Computed values

Q: What does r2SCAN+rVV10 give for CsHgAl2Cl8 (space group R-3, #148)?
A: The net magnetization is 0.08 μB per atom.

Task: estimate the r²SCAN result for TaNi4B2 (space group Cmmm).
Answer: density of states at the Fermi level 0.71 per eV per atom

Q: What does r2SCAN+rVV10 give for BaTiF6 (01-12) [R-3m]/HfO2 (110) [Pca21], fit 2?
A: The work of separation W_sep is 1.73 J m⁻², the shortest interfacial contact distance is 1.84 Å and the dipole-induced potential shift at the interface is 0.871 eV.

Task: estimate the PET-OMat-S (machine-learned potential) result for ZnAuSb (space group P63mc, #186) (under biaxial strain of -3% in the (0001) plane).
Answer: cell volume per atom 21.6 Å^3/atom

Task: estimate the r2SCAN+U+rVV10 result for C2H10Cr2N2O7 (space group C2/c).
Answer: convex hull distance ΔE_hull 317 meV atom⁻¹ and D_calc 2.27 g/cc

Q: What does r²SCAN give for CeFe2H6 (space group P6/mmm, #191)?
A: The cell volume per atom is 8.5 Å^3/atom.

Q: What does r2SCAN + SOC give for RuS3Cl8 (space group P-1)?
A: The valence-band spin splitting is 0.00 meV, the spin-splitting coefficient αVB is 0.00 eV Å, the conduction-band spin splitting is 0.00 meV and the linear spin-splitting coefficient of the conduction band is 0.00 eV Å.

Task: estimate the PET-OMat-S (machine-learned potential) result for CeAu2Cd (space group Fm-3m, #225).
Answer: cell volume per atom 22.4 Å^3/atom

Q: What does r²SCAN give for Cu2ScSe3 (space group C2/m, #12)?
A: The average interband ε₂ between 800 and 2500 nm is 7.6.

Q: What does GGA-PBEsol give for Ag substituting for Sn (site 1 of 2) in MgPbSnS3 (space group P3m1, #156) (substitution level 1/8)?
A: The average DOS within approximately ±0.4 eV of the Fermi level is 0.168 states/eV per atom.

Task: estimate the r²SCAN result for C14 Laves phase HoRe2.
Answer: ΔEf -0.29 eV atom⁻¹

Q: What does HSE give for Y substituting for Zr complexed with Ta substituting for Hf in HfZrO4 (space group Pc, #7) (atomically ordered alloy)?
A: The total magnetization for charge state q = +1 is 1 μB, the total magnetization for charge state q = 0 is 0 μB and the total magnetization for charge state q = -1 is 1 μB.